DFT results

layered LiCrO<sub>2</sub> [R-3m, #166], temperature: 300 by Boltzmann equation in r2SCAN+U → mean relative phonon linewidth at 300 K (BTE, r2SCAN+U) 2.37 %, off-diagonal share of the phonon thermal conductivity at 300 K in an r2SCAN+U BTE calculation 1.58 %